Simulation summary

At the r2SCAN level, HfCu8In3 (R3m) shows a 5p-projected electron count per In site in the occupied bands of 2.6 and a centroid of the occupied In 5p PDOS (E_F = 0) of -4.00 eV.